Q: What does r²SCAN give for ScPdNiIn in F4̄3m?
A: The volume of the conventional unit cell is 261.2 Å³ and the number of atoms in the cell is 16.

Task: estimate the r²SCAN result for Ba₂AuCd₅ in Amm2.
Answer: unit-cell volume 457.4 Å³, number of atoms in the cell 16 and volume per atom 28.59 Å³

Task: estimate the r²SCAN result for CsTlCu2Br3Cl in P1.
Answer: volume of the unit cell (Z = 1) 272.9 Å³

Task: estimate the r²SCAN result for Ba₄MgSn in P4/mmm.
Answer: volume of the unit cell 294.9 Å³ and number of formula units Z 1

Task: estimate the Stillinger-Weber (force field) result for CdZnTe2 in R3m.
Answer: cell volume V (hexagonal axes, 12 atoms) 372.4 Å³

Task: estimate the DFT-LDA result for CeYCo₄Si₄ in C2/m.
Answer: unit cell volume (Z = 2) 283.1 Å³

Q: What does SevenNet-l3i5 (machine-learned potential) give for SnGeO₄ in P4̄2₁m?
A: The unit cell volume is 133.9 Å³ and the number of atoms in the cell is 12.

Q: What does GGA-PBEsol give for D03 Fe3Ga in Fm-3m?
A: The volume of the conventional unit cell is 181.9 Å³ and the number of atoms in the cell is 16.

Task: estimate the r²SCAN result for CrNi₄ in I4/m.
Answer: unit cell volume (Z = 2) 108.1 Å³

Q: What does HSEsol give for Ba₂SrAg₃P₃ in P6̄2m?
A: The conventional cell volume is 221.0 Å³ and the number of formula units Z is 1.

Task: estimate the PET-OMat-S (machine-learned potential) result for Fe₂CoNiAl₄ in P4/mmm.
Answer: cell volume 93.67 Å³, number of formula units Z 1 and volume per atom 11.71 Å³

Q: What does r²SCAN give for AcRhSi₃ in P4/nmm?
A: The cell volume (10 atoms) is 188.5 Å³.